DFT results

r²SCAN+rVV10 gives P21/c MoO2(100) on Pnna BiNbO4(010) (remark: this method failed a lab check: work of separation) a work of separation of 1.28 J/m².

r²SCAN with HSE06 band edges gives interstitial hydrogen (H_{i}) in DyPS4 (I41/acd, No. 142) (remark: 4f levels left out) a transition level above valence band (+1/-1) of 2.16 eV and a transition level below conduction band (+1/-1) of 1.05 eV.

r²SCAN, for the best-conducting or the mean polarisation gives BiNi2O4 (Fd-3m) (remark: above a zero of ε1 at 0.64 eV that is too damped to count) an energy of the lowest plasmon for the best-conducting or the mean polarisation of 17.97 eV.

DFT (r2SCAN) gives Au2CuMg8 (C2/m, No. 12) a formation energy of -0.3 eV/atom.

DFT (r2SCAN) gives AuAlSi2 (C2/m) a formation energy of -0.2 eV/atom.

DFT (r2SCAN) predicts that Al3Ta5 (C2/m, No. 12) has a mean Bader charge (Ta) of 0.08 e.

r²SCAN shifted to the HSE06 gap + spin-orbit coupling predicts that SbTeCl (P3m1) has a refractive index at long wavelengths of 3.24, an electronic permittivity of 10.5, a refractive index at 589 nm of 4.09, a birefringence at long wavelengths of 0.438, a birefringence at 589 nm of 0.963 and an onset of direct absorption at 1 per μm of 1.48 eV.

DFT (PBEsol) predicts that a (11-20)-oriented CrTaB4 surface (P6/mmm, No. 191) (4.6 Å slab) has a mean distance to the nearest neighbour of 1.926 Å, a distance between the film's outermost nuclei of 3.049 Å and a shortest distance between two atoms of 1.754 Å.

r²SCAN+D3(BJ) gives VW3S3Se5 (P3m1) a volume of 19 Å³/atom.

DFT (r2SCAN) predicts that Ho2CoGa8 (P4/mmm) (remark: metallic, and in good metals electrons carry most of the heat) has a bulk over shear modulus of 1.64, a longitudinal sound speed of 4.41 km/s, a transverse sound speed of 2.56 km/s, a mean sound speed of 2.84 km/s, a Debye temperature of 326 K and a minimum lattice thermal conductivity of 0.79 W/(m K).

DFT (r2SCAN) predicts that Ta8Sn (R-3) has a volume of 18 Å³/atom.

DFT (r2SCAN) predicts that LaZr2 (Cmcm) (remark: metallic, and in good metals electrons carry most of the heat) has a bulk over shear modulus of 2.34, a longitudinal sound speed of 3.74 km/s, a transverse sound speed of 1.95 km/s, a mean sound speed of 2.18 km/s, a Debye temperature of 215 K and a minimum lattice thermal conductivity of 0.46 W/(m K).